Simulation summary

According to DFT (r2SCAN), SrWO₄ in Cmc2₁ has a maximum clamped-ion Pockels coefficient of 1.92 pm/V.

At the DFT (r2SCAN) level, Y₃BiO₆ in Cmc2₁ shows a maximum clamped-ion Pockels coefficient of 3.79 pm/V.